Computed values

YBiTe3 (space group P3m1) (gap: HSE06, wavelength: 589, thickness: 500) was studied in r2SCAN, where its calculated EP at the smallest direct gap equals 1.20 eV. Within r2SCAN, NiCd2 (space group P4/mmm, No. 123) is found to have a mass per unit volume of 8.29 g cm⁻³, a formation energy with respect to competing phases of 19 meV per atom, an atomisation energy per atom of 2.27 eV atom⁻¹ and a density of states at the Fermi level of 0.49 per eV per atom. WSiC2 (space group P3m1) was studied in WC, where its calculated band gap Eg equals 0.00 eV. alpha-zirconium nitride chloride (space group Pmmn, No. 59) was studied in TASK, where its calculated smallest vertical gap minus fundamental gap at the TASK level equals 0.00 eV. 4H-silver (space group P63/mmc, No. 194) was studied in SCC-DFTB (tight binding), where its electronic DOS in a window of about ±0.2 eV centered on the Fermi energy equals 0.339 states/eV per atom and its ⟨vF⟩ equals 11.52 10⁵ m/s. Within rev-vdW-DF2, a two-dimensional crystal of iron(II) iodide (FeI2) (2L, parallel, top-layer I over bottom-layer Fe) is found to have an electronic DOS in a window of about ±0.2 eV centered on the Fermi energy of 1.105 states/eV per atom, a spin polarization ratio near the Fermi energy of -96.61 % and a largest single-site spin moment (m_max) of 3.361 Bohr magnetons. Within HSE06, NaZn3ScS5 (space group P-3m1, No. 164) is found to have a calculated minimum direct band gap of 3.43 eV. Within PBEsol, Li2HgAl (space group P4/mmm, No. 123) (wavelength: 350, thickness: 10) is found to have a lowest of the three principal plasma energies of 7.50 eV, an intermediate-to-maximum principal plasma frequency ratio of 1, a R at 350 nm of 80 %, a plasmonic FOM (−Re ε/Im ε) at 350 nm of 2.63, a lightness L* of 92 and an a* value of -2. InGeSbSe4 (space group R3m, No. 160) was studied in r2SCAN+rVV10, where its mass per unit volume equals 5.93 g cm⁻³ and its atomisation energy per atom equals 3.29 eV atom⁻¹. In experiments on Bi2S3 (Pnma), the smallest direct gap is 1.7 eV (electrodeposited film). bismuth sulfide (Bi2S3) (space group R-3m, No. 166) was studied in HSE06, where its calculated minimum direct band gap equals 1.35 eV. Within r2SCAN, dinickel nitride (Ni2N) (space group P4/mmm, No. 123) is found to have an average volume per atom of 9.3 Å³/atom. CrWSi4N8 (space group Pm, No. 6) was studied in r2SCAN, where its mass per unit volume equals 5.29 g cm⁻³, its formation energy with respect to competing phases equals 66 meV per atom and its atomisation energy per atom equals 5.93 eV atom⁻¹.